[HSE06 + SOC] monoclinic ThCN (space group No. 12), mobile holes (h⁺): maximum power factor divided by relaxation time at room temperature = 16 ×10¹⁰ W/(m K² s), maximum power factor divided by relaxation time at 600 K = 32 ×10¹⁰ W/(m K² s), maximum power factor divided by relaxation time at 900 K = 46 ×10¹⁰ W/(m K² s)
[r2SCAN+rVV10] trigonal NaCaScBr6 (space group No. 163): electric field gradient V_zz at Br = -11.9 ×10²¹ V/m², EFG asymmetry parameter η at the Br site = 0.91, Br NQCC (absolute value) = 88.8 MHz, maximum bromine nuclear quadrupole resonance (NQR) frequency = 50.2 MHz
[r2SCAN+rVV10 with HSE06 band edges] GaP(110) (F-43m) on Si3Ge(112) (P-4m2) [diamond structure (110)], lattice match 3 (remark: this method missed its lab check): band offset VBM(GaP) − VBM(Si3Ge) = -0.65 eV, band offset CBM(GaP) − CBM(Si3Ge) = 0.74 eV
[r2SCAN+rVV10] Ba2CeInS5 (space group Cmc21): net magnetic moment μ = 0.00 Bohr magnetons per atom